Computed values

When tetragonal Ba₂AgO₂Cl₂ [#139] is calculated with r2SCAN, the electric field gradient Vzz at Ag is 2.47 ×10²¹ V/m², the EFG asymmetry parameter η at the Ag site is 0.00, the electric field gradient Vzz at Ba is -2.50 ×10²¹ V/m², the EFG asymmetry parameter η at the Ba site is 0.00, the absolute value of the nuclear quadrupole coupling constant of barium is 14.2 MHz and the position of the highest-frequency peak in the barium NQR spectrum is 7.12 MHz. We ran LDA on hexagonal ScHfSnN [#187] (remark: doubtful: it includes the strain energy of another functional's geometry) and found that its formation enthalpy is -1.45 eV/atom. We ran r2SCAN on Sc5NiGa2 [Pbam] and found that its electric field gradient Vzz at Ni is -3.58 ×10²¹ V/m², its EFG asymmetry parameter η at the Ni site is 0.56, its absolute value of the nuclear quadrupole coupling constant of nickel is 14.0 MHz, its position of the highest-frequency peak in the nickel NQR spectrum is 7.37 MHz, its electric field gradient Vzz at Ga is 7.31 ×10²¹ V/m² and its EFG asymmetry parameter η at the Ga site is 0.07. When a Snᵢ center in TlI-type SnS is calculated with HSE06 (remark: further charges may be stable; By its imaginary polar vibration the perfect crystal would distort at 0 K, and these numbers are for the undistorted form), the ε(+2/+1) − Ev is 0.56 eV, the Ec − ε(+2/+1) is 0.00 eV, the ε(+1/0) − Ev is 0.56 eV and the Ec − ε(+1/0) is 0.00 eV.